{"formula": "SrMgB2O5", "sg": "P21/c", "case": "Be dopant on a B site, site 4e at 0.18 0.09 0.43", "xc": "r2SCAN with HSE06 band edges", "emission FWHM at 300 K for electron capture in charge state 0 [eV]": 0.77}